1. S3SbY [P21/m, #11]: r2SCAN+D4 net moment per formula unit 0.00 μB
2. intermetallic AuBi [P63/mmc, #194]: r²SCAN total spin moment 0.00 μB/formula unit
3. KZrTe2 (potassium zirconium telluride) [R3m, #160]: r2SCAN+rVV10 magnetic moment per formula unit 0.2 μB
4. RePtSb (rhenium platinum antimonide) [F-43m, #216]: DFT-LDA (remark: another spin order may be lower) total spin moment per formula unit 0.71 μB
5. intermetallic Fe2PdNi [P3m1, #156]: GGA-PBEsol (remark: another spin order may be lower) net moment 6.24 μB/formula unit
6. AsC2Cr4Ge [P-6m2, #187]: HSE total magnetic moment 11.26 μB/formula unit
7. Fe3Ir2 [P4/m]: r²SCAN net moment m per formula unit 11.44 Bohr magnetons
8. As9Ca11Cd10LaSe9 [Cm, #8]: r2SCAN+rVV10 total magnetic moment 0.00 μB/formula unit
9. DyNiAl4 [Cmcm]: r²SCAN (remark: 4f moments left out) magnetic moment 0.00 μB per formula unit
10. BCLi [P4/mbm, #127]: r²SCAN net magnetic moment 0.00 μB per formula unit
11. intermetallic La2Mg5Zn12 [R-3m, #166]: r2SCAN+rVV10 total spin moment 0.00 μB/formula unit
12. CuRuBr6 (copper ruthenium bromide) [C2/m, #12]: r2SCAN+rVV10 (remark: other calculations of this phase find no net moment) net moment 2.0 μB/formula unit
13. CsNdTe2 (cesium neodymium telluride) [P63/mmc, #194]: GGA-PBE (remark: 4f moments left out) magnetic moment per formula unit 0.00 μB
14. KMgSb (potassium magnesium antimonide) [P4/nmm, #129]: r²SCAN total magnetic moment 0.00 μB/formula unit
15. RbN (rubidium nitride) [P21/m, #11]: r²SCAN (remark: the magnetic order is undecided) total magnetic moment 0.00 μB per formula unit
16. PbAl2O4 (lead aluminum oxide) [Ama2, #40]: GGA-PBE magnetic moment 0.00 μB per formula unit
17. intermetallic Au2InGa [Pmmn, #59]: r²SCAN magnetic moment 0.00 μB/formula unit
18. CsCl-type CoTi: r²SCAN net moment 0.89 μB/formula unit
19. intermetallic Fe5Co2PtNi2 [P4mm, #99]: DFT-LDA (remark: another spin order may be lower) net magnetic moment 18.80 μB per formula unit
20. Co2ZnGe [Fm-3m]: r²SCAN total magnetic moment per formula unit 0.00 μB
21. intermetallic Hf2AuAl3 [R-3m, #166]: vdW-DF-cx magnetic moment 0.00 μB per formula unit
22. Li2NiO8P2Sn [P21/m, #11]: r2SCAN+U magnetic moment 0.00 μB/formula unit
23. BaSb3Te4 [Pm-3m, #221]: GGA-PBEsol magnetic moment 0.00 μB per formula unit
24. VNiSi (vanadium nickel silicide) [F-43m, #216]: GGA-PBE (remark: another spin order may be lower) magnetic moment per formula unit 0.93 μB
25. BaIn2SnTe4 (barium indium tin telluride) [P-421c, #114]: r2SCAN+rVV10 net magnetic moment 0.00 μB per formula unit
26. Sr2ScTaO6 (strontium scandium tantalum oxide) [P21/c, #14]: PBE0 total magnetic moment 0.00 μB per formula unit
27. O9Si4Tl2 [P63/m, #176]: r²SCAN magnetic moment per formula unit 0.00 μB
28. TiVO3 (titanium vanadium oxide) [R3c, #161]: r2SCAN+U total spin moment per formula unit 0.00 μB
29. CaN2Si [P41212, #92]: r²SCAN total magnetic moment per formula unit 0.00 μB
30. BBeF5 [Cmc21, #36]: r²SCAN net moment 0.00 μB/formula unit
31. HfLaNS2 [Pnma, #62]: r²SCAN total magnetic moment 0.00 μB per formula unit
32. trirutile Bi2MgO6: r2SCAN+rVV10 total magnetic moment 0.00 μB per formula unit